First-principles data

| crystal | symmetry | functional | result |
|---|---|---|---|
| monoclinic Ba₃Rh₂In₄ | C2/m | r²SCAN | ⟨V_Bader⟩(Ba) 29.4 Å³; ⟨V_Bader⟩(Rh) 25.4 Å³; ⟨V_Bader⟩(In) 32.3 Å³ |
| hexagonal EuMgCd | P6̄2m | r²SCAN | ⟨V_Bader⟩(Eu) 24.8 Å³; ⟨V_Bader⟩(Mg) 13.7 Å³; ⟨V_Bader⟩(Cd) 46.0 Å³ |
| monoclinic Sr₃Ga₄Sn₂ | C2/m | r²SCAN | ⟨V_Bader⟩(Sr) 21.2 Å³; ⟨V_Bader⟩(Ga) 27.4 Å³; ⟨V_Bader⟩(Sn) 38.0 Å³ |
| Ca2MnIr3 | R-3m | r²SCAN | ⟨V_Bader⟩(Ca) 12.3 Å³; ⟨V_Bader⟩(Mn) 12.8 Å³; ⟨V_Bader⟩(Ir) 23.2 Å³ |
| tetragonal Hf₄GeP | P4/mcc | r²SCAN | ⟨V_Bader⟩(Hf) 17.6 Å³; ⟨V_Bader⟩(Ge) 20.8 Å³; ⟨V_Bader⟩(P) 19.3 Å³ |
| trigonal NiRh₂Pd₂ | P3̄m1 | r²SCAN | ⟨V_Bader⟩(Ni) 11.3 Å³; ⟨V_Bader⟩(Rh) 14.2 Å³; ⟨V_Bader⟩(Pd) 14.8 Å³ |
| rhombohedral Hf₄PdC₃ | R3̄m | r²SCAN | ⟨V_Bader⟩(Hf) 12.0 Å³; ⟨V_Bader⟩(Pd) 23.6 Å³; ⟨V_Bader⟩(C) 13.8 Å³ |
| tetragonal BaAg₂Ga₂ | P4/nmm | r²SCAN | ⟨V_Bader⟩(Ba) 26.8 Å³; ⟨V_Bader⟩(Ag) 24.4 Å³; ⟨V_Bader⟩(Ga) 21.0 Å³ |